Calculated properties

Compound; Symmetry; Theory; Result
MoGe3P5; P63/mmc; r2SCAN+rVV10; "unit cell volume 721.4 Å³; number of formula units Z 4; volume per atom 20.04 Å³"
MgNbNi2; Fm-3m; r2SCAN; unit cell volume (16 atoms) 221.9 Å³
V10NbTa; C2/m; PBEsol; "cell volume 330.3 Å³; number of atoms in the cell 24"
Cd4ZnS4Te; I-4m2; PET-OMat-S (machine-learned potential); "cell volume 533.3 Å³; number of atoms in the cell 20"
GeS; R3m; PET-OMAD-S (machine-learned potential); "cell volume V (hexagonal axes) 117.0 Å³; number of atoms in the cell 6; volume per atom 19.49 Å³"
MoAgCsS4; F-43m; PBEsol; "conventional cell volume 1194 Å³; number of atoms in the cell 28; volume per atom 42.63 Å³"
CoFe6Mn; Pmm2; MEAM (force field); "unit cell volume 93.69 Å³; number of formula units Z 1; volume per atom 11.71 Å³"
Re2WB3; P-62m; r2SCAN; "volume of the conventional unit cell 65.04 Å³; number of atoms in the cell 6"
Fe3Ge; Pm-3n; PBEsol; "cell volume (8 atoms) 93.30 Å³; volume per atom 11.66 Å³"
GeSi4C5; R3m; PBE; "volume of the unit cell (hexagonal axes) 324.8 Å³; number of atoms in the cell 30"
NbPBr; P-6m2; PBE+D3(BJ); volume of the unit cell (Z = 2) 115.8 Å³
Al2Ca4N; I41/amd; r2SCAN+D3(BJ)-ATM; cell volume V (28 atoms) 659.2 Å³
Ga4Se3S; P3m1; PET-OMat-S+D3(BJ) (machine-learned potential); "unit cell volume 190.5 Å³; number of formula units Z 1"
chalcopyrite AlAgS2; -; r2SCAN+rVV10; unit cell volume (16 atoms) 335.4 Å³
ilmenite-type NbNaO3; R-3; PET-OMat-S (machine-learned potential); "unit cell volume (hexagonal axes) 405.8 Å³; number of atoms in the cell 30"
Pb3MgSe3Te; R3m; MACE-MPA-0 (machine-learned potential); "unit cell volume (hexagonal axes) 810.0 Å³; number of formula units Z 3"